We ran r2SCAN+rVV10 on cubic TiC (100)/tetragonal AgAlSe₂ (101) (remark: this method failed a lab check: work of separation) and found that its work of separation is 0.874 J/m². We ran r2SCAN+rVV10 on P42/mnm RuO2(110) on F-43m BAs(100) (remark: this method failed a lab check: work of separation) and found that its work of separation is 2.25 J/m². We ran r2SCAN+rVV10 on P4/mbm Ta3B2(111) on I-42d CuBS2(110) (remark: this method failed a lab check: work of separation) and found that its work of separation is 2.28 J/m². When trigonal Ni₂In₃ (011̄1)/InSe (0001) (P6₃/mmc) is calculated with r2SCAN+rVV10 (remark: this method failed a lab check: work of separation), the work of separation is 0.426 J/m². We ran r2SCAN+rVV10 on CsCl-type LiTl (110)/TaN (101̄1) (P6̄2m) and found that its work of separation is 1.86 J/m², its shortest distance across is 1.93 Å and its contact potential is -0.44 eV. We ran r2SCAN+rVV10 on Fm-3m ScN(100) on P42/mnm MgSb2O6(100) and found that its work of separation is 0.964 J/m², its shortest distance across is 2.04 Å and its interface dipole is -3.35 eV. When hexagonal Ru (101̄0)/trigonal Ni₂In₃ (011̄1), coincidence cell 2 is calculated with r2SCAN+rVV10, the work of separation is 3.27 J/m², the shortest distance across is 2.33 Å and the contact potential is 0.544 eV. We ran r2SCAN+rVV10 on Pd₂Si (112̄1) covered by Al₃Sc (111) (remark: this method failed its lab check) and found that its work of separation is 2.86 J/m², its work of adhesion (at most twice the metal's surface energy) is 2.86 J/m² and its contact angle is 25 degrees.